When CdHgSeTe (P3m1) is calculated with PET-OMat-S (machine-learned potential), the unit cell volume is 133.6 Å³ and the number of formula units Z is 1. We ran PBE on bcc Fe (Im-3m) and found that its unit cell volume (2 atoms) is 22.97 Å³ and its volume per atom is 11.49 Å³. When CaRu₂S₅O (Cm) is calculated with PBEsol, the unit cell volume is 288.6 Å³ and the number of formula units Z is 2. When intermetallic MgScPt₆ (P4/mmm) is calculated with r2SCAN, the unit cell volume (8 atoms) is 123.5 Å³. We ran r2SCAN on the barium lanthanum nickel carbide BaLaNi₂C₄ (Amm2) and found that its unit cell volume (16 atoms) is 237.3 Å³ and its volume per atom is 14.83 Å³. When 1T-Nb2CS2 (P-3m1) is calculated with r2SCAN+D3(BJ), the unit cell volume is 79.43 Å³, the number of atoms in the cell is 5 and the volume per atom is 15.89 Å³. When Y2MnRh3 (R-3m) is calculated with r2SCAN, the unit cell volume (hexagonal axes) is 320.2 Å³, the number of formula units Z is 3 and the volume per atom is 17.79 Å³. When Ga2Al5P2As5 (R3m) is calculated with PBE, the unit cell volume (hexagonal axes) is 957.3 Å³ and the number of atoms in the cell is 42. We ran TM on the zinc iridium germanide ZnIr₂Ge (Fm3̄m) and found that its unit cell volume is 218.7 Å³ and its number of formula units Z is 4. When the copper zinc bromide Cu₂ZnBr₄ (I4̄2m) is calculated with MACE-MPA-0 (machine-learned potential), the unit cell volume (Z = 2) is 379.6 Å³. When intermetallic ScVNi₂Sn₂ (R3m) is calculated with r2SCAN, the unit cell volume (hexagonal axes) is 315.7 Å³ and the number of atoms in the cell is 18. We ran PBEsol on LiRhCo2C (P4/mmm) and found that its unit cell volume (5 atoms) is 54.12 Å³.